Computed values

At the v2-sregTM level, CdPb3Se3Te in R3m shows a CBM effective mass of 0.45 m_e.
According to r2SCAN meta-GGA, HoV$_6$Sn$_6$ intermetallic in P6/mmm has a shortest V–V bond length of 2.73 Å, a d$_{NN}$(V–Sn) of 2.78 Å and a d$_{NN}$(Ho–Sn) of 3.03 Å.